DFT results

Calculations on B2 Ca1 La1 Ni6 Pt2 [P6/mmm, no. 191] with r2SCAN meta-GGA yield a theoretical E$_g$ (with SOC) of 0.00 eV. Calculations on a disordered solid solution of W(S$_{0.111}$Se$_{0.889}$)$_2$ [P6$_3$/mmc, no. 194] with HSE06 hybrid DFT yield a theoretical E$_g$ (with SOC) of 1.44 eV, a theoretical lowest direct bandgap of 1.96 eV and a theoretical E$_g$ bowing factor of 0.04 eV. With r2SCAN meta-GGA, we obtain for Ba2PtAu3Ga4 [P-4m2] a theoretical E$_g$ (with SOC) of 0.00 eV. With HSE06+D3, we obtain for dithallium telluride [P$\bar{3}$m1, no. 164] a theoretical E$_g$ (with SOC) of 0.00 eV and an energy above the convex hull of competing phases of 9 meV/atom. With r2SCAN+rVV10, we obtain for BaAuAs [P63/mmc] a theoretical E$_g$ (with SOC) of 0.00 eV. Calculations on Mg2SnGeP4 [I-4] (temperature: 900, carriers: electrons, doping: 19) with r2SCAN's bands with HSE06's correction to the gap (with spin-orbit coupling) yield a theoretical E$_g$ (with SOC) of 2.26 eV. Calculations on a disordered solid solution of LaLu$_{0.125}$Sc$_{0.875}$O$_3$ [Pnma, no. 62] with HSE06 hybrid DFT yield a theoretical E$_g$ (with SOC) of 5.60 eV, a theoretical E$_g$ bowing factor of 0.50 eV and a bowing parameter with spin-orbit coupling of 2.53 eV. Calculations on Ni7 P2 Sn1 [I4/mmm, no. 139] with r2SCAN meta-GGA yield a theoretical E$_g$ (with SOC) of 0.00 eV.